Computed values

AlCsP₂Se₂S₅ (C2) by r2SCAN + SOC → hole-band spin splitting 50 meV, spin-splitting energy ΔE (CB) 0.00 meV, linear spin-splitting coefficient of the conduction band 0.05 eV Å